First-principles data

formula & symmetry & functional & optical dielectric constant (real part, 633 nm) & imaginary dielectric function ε$_2$(633 nm) \\
\hline
Y4Rh7Ge6 & Im-3m & r²SCAN & 5.3 & 28 \\
ScZrV2Sb2 & I4mm & r²SCAN & 2.2 & 18 \\